Formula; Symmetry; Case; Method; Remark; Result
TaNi4Ga3; R-3m; -; r2SCAN; -; "plasma frequency ωp 4.05 eV; Fermi-surface rms average of vF 3.82 ×10⁵ m/s; ρλ 12.3 ×10⁻¹⁶ Ω m²; lowest Drude plasma frequency 4.02 eV; Drude plasma energy (maximum over directions) 4.10 eV; resistivity × MFP along the best axis 11.2 ×10⁻¹⁶ Ω m²"
CsK2Ho(PO4)2; P-3m1; Cs vacancy defect; r2SCAN with HSE06 band edges; "further charges may be stable; 4f levels left out"; "trap level Et − Ev (0/-1) 1.57 eV; trap depth Ec − Et (0/-1) 5.23 eV"